Within r²SCAN, YVB4 (Pbam, no. 55) is found to have an elastic constant C11 of 504 GPa, an elastic constant C12 of 73.3 GPa, an elastic constant C13 of 98.8 GPa, an elastic constant C22 of 505 GPa, an elastic constant C23 of 107 GPa and an elastic constant C33 of 370 GPa.